compound; symmetry; case; functional; first-shell Mg bond distance (max.) [angstrom]; avg. transverse strain εT [%]
triclinic magnesium pyrovanadate; -; +0.8% uniaxial strain along [100]; r2SCAN; 2.288; -0.322
Mg3MoP4; Pmn21; +0.5% uniaxial strain along [100]; HSE06; 2.593; -0.199